We ran DFT-r2SCAN on C14 Laves phase Mg₂Cu₃Si and found that its total magnetic moment per formula unit is 0.00 μB.

When Zr₂SeS₃ (Imm2) is calculated with r2SCAN+rVV10, the magnetic moment is 0.00 μB per formula unit.

When ScBeSi (P63/mmc) is calculated with DFT-r2SCAN, the magnetic moment is 0.00 μB/formula unit.

We ran DFT-r2SCAN on K₂Ag₃F₈ (P4/mmm) and found that its total magnetic moment per formula unit is 0.00 μB.